Ti5Ga2C3 [R-3m] / r²SCAN / density: 5.32 g/cm^3 / decomposition energy (negative if stable): 0 meV atom⁻¹ / crystal binding energy relative to isolated atoms: 6.09 eV per atom / total DOS at the Fermi energy: 0.29 per eV per atom
monoclinic Na3La2CeS6 [No. 12] / HSE / theoretical energy band gap: 2.9 eV